Computed values

1. orthorhombic BaTiSe3 (barium titanium selenide) [Cmc21]: r2SCAN+rVV10 unit cell volume 516.2 Å³, number of atoms in the cell 20, volume per atom 25.81 Å³
2. monoclinic Ga4Sr5 [C2/m]: r2SCAN meta-GGA unit cell volume 588.1 Å³, number of atoms in the cell 18
3. monoclinic F4OV2 [C2/c]: HISS unit cell volume (Z = 4) 327.9 Å³
4. tetragonal GeMoSi [I4mm]: MACE-MPA-0 (machine-learned potential) unit cell volume 86.86 Å³, number of atoms in the cell 6
5. tetragonal ordered LiIn0.5Ga0.5S2 [I-42m]: r2SCAN meta-GGA unit cell volume (16 atoms) 337.7 Å³
6. orthorhombic Cd2SeTe2Zn [Imm2]: Stillinger-Weber (force field) unit cell volume (Z = 2) 359.1 Å³
7. orthorhombic LiN3Si2 [Cmc21]: r2SCAN meta-GGA unit cell volume 232.6 Å³, number of atoms in the cell 24
8. trigonal Ge3ScZn2 [P3m1]: r2SCAN meta-GGA unit cell volume (Z = 12) 1376 Å³, volume per atom 19.11 Å³
9. triclinic As12FeIr2LaMn [P-1]: DFT (PBE) unit cell volume 307.8 Å³, number of formula units Z 1, volume per atom 18.11 Å³
10. monoclinic GeHg4S4Si3 [Cm]: PET-OMAD-S (machine-learned potential) unit cell volume 499.0 Å³, number of formula units Z 2
11. cubic Co3NPt [Pm-3m]: r2SCAN meta-GGA unit cell volume 54.44 Å³, number of formula units Z 1
12. Zr4CN3 [Pm-3m]: rev-vdW-DF2 unit cell volume 97.86 Å³, number of atoms in the cell 8
13. monoclinic S2Se2Te2Zr3 [C2/m]: r2SCAN+D3(BJ)-ATM unit cell volume (Z = 2) 491.4 Å³
14. hexagonal NaP3Rb2Zn3 [P-62m]: rev-vdW-DF2 unit cell volume 220.8 Å³, number of atoms in the cell 9, volume per atom 24.53 Å³
15. cubic GaGe3 [Fm-3m]: r2SCAN meta-GGA unit cell volume 295.6 Å³, number of atoms in the cell 16
16. orthorhombic NbSi8W3 [Immm]: DFT (PBE) unit cell volume 334.1 Å³, number of atoms in the cell 24
17. cubic Pb4Po3Te [Pm-3m]: HSE06 hybrid DFT unit cell volume (8 atoms) 289.6 Å³
18. tetragonal BiScZr [P4/nmm]: PET-OMat-S (machine-learned potential) unit cell volume 148.6 Å³, number of atoms in the cell 6
19. rocksalt lead(II) selenide [Fm-3m]: PET-OMat-S (machine-learned potential) unit cell volume 240.4 Å³, number of atoms in the cell 8
20. orthorhombic Pd2V [Immm]: r2SCAN meta-GGA unit cell volume 84.97 Å³, number of formula units Z 2
21. orthorhombic ordered Al0.5In1.5SbBi [Fmm2]: r2SCAN meta-GGA unit cell volume (32 atoms) 1127 Å³, volume per atom 35.23 Å³
22. orthorhombic Ba3LaSi8 [Cmmm]: DFT (PBEsol) unit cell volume 565.1 Å³, number of atoms in the cell 24
23. defect chalcopyrite cadmium gallium telluride: DFT (PBEsol) unit cell volume 439.3 Å³, number of formula units Z 2, volume per atom 31.38 Å³
24. tetragonal CoCr2Rh4V [I4/mmm]: DFT (PBEsol) (remark: doubtful) unit cell volume 200.8 Å³, number of formula units Z 2, volume per atom 12.55 Å³